CaAs2O6 (P-31m, No. 162) was studied in HSE06, where its magnetic moment equals 0.00 μB per formula unit.
Within r2SCAN+rVV10, Be3AsP (I212121) is found to have a magnetic moment of 0.00 μB per formula unit.
Within PBEsol, IrFe4 (I4/m, No. 87) is found to have a magnetic moment of 10.24 μB per formula unit.
Ta2Cu3O8 (P-1, No. 2) was studied in r2SCAN, where its magnetic moment equals 0.00 μB per formula unit.
Within r2SCAN, Fe2VO4 (R3m) is found to have a magnetic moment of 2.00 μB per formula unit.
Within r2SCAN+rVV10, AlCsAsBr7 (P3m1, No. 156) is found to have a magnetic moment of 0.00 μB per formula unit.
Mo8NiCa7O32 (P1, No. 1) was studied in r2SCANh (remark: the magnetic order is undecided), where its magnetic moment equals 2.00 μB per formula unit.
Within r2SCAN+U, Mn4CaO5 (I4/m, No. 87) is found to have a magnetic moment of 0.00 μB per formula unit.